[r2SCAN+rVV10] Bi3La2Ca4O2 (I4/mmm): unit cell volume = 587.6 Å³, number of formula units Z = 2
[optB88-vdW] Sn2W2Te5Se3 (Pm): unit cell volume = 356.8 Å³, number of formula units Z = 1, volume per atom = 29.74 Å³
[LAK] SnSi7 (Pm): unit cell volume (8 atoms) = 177.2 Å³, volume per atom = 22.15 Å³
[r2SCAN] MgCdGe2As4 (I-4): unit cell volume = 399.0 Å³, number of atoms in the cell = 16, volume per atom = 24.94 Å³
[rev-vdW-DF2] SnCdS2 (P-4m2): unit cell volume (Z = 1) = 121.2 Å³
[r2SCAN+rVV10] ErOHSe (P2_1/c): unit cell volume (Z = 4) = 245.8 Å³, volume per atom = 15.36 Å³
[r2SCAN+rVV10] Cr2AlSeCl7 (Cm): unit cell volume = 485.8 Å³, number of atoms in the cell = 22
[MACE-MPA-0 (machine-learned potential)] Pd2CeCaAs2 (P-3m1): unit cell volume (6 atoms) = 127.3 Å³
[rVV10] Sc2Sb2SeS5 (Pm): unit cell volume = 243.7 Å³, number of atoms in the cell = 10
[PBEsol] MoAu3Te3 (Pm): unit cell volume = 312.1 Å³, number of formula units Z = 2
[r2SCAN] Ge9Sb2 (Pmma): unit cell volume (Z = 2) = 562.1 Å³
[r2SCAN] TaK3O4 (Pmn2_1): unit cell volume = 345.4 Å³, number of formula units Z = 2
[HSE06] CuLaO3 (P2_1/c): unit cell volume = 301.3 Å³, number of formula units Z = 4
[SevenNet-0 (machine-learned potential)] TaYO4 (I-4m2): unit cell volume = 181.8 Å³, number of atoms in the cell = 12
[r2SCAN] Sn3Pt4As2Se3 (R3): unit cell volume (hexagonal axes) = 730.1 Å³, number of formula units Z = 3
[r2SCAN] CdCuAgSiTe4 (I-4): unit cell volume (16 atoms) = 474.2 Å³